r2SCAN+rVV10 gives HgPt2Te (P-6m2) a net magnetic moment of 0.00 μB per formula unit.
DFT (PBEsol) gives CoMnCaBaO5 (I4/mmm) (remark: another spin order may be lower) a net magnetic moment of 4.79 μB per formula unit.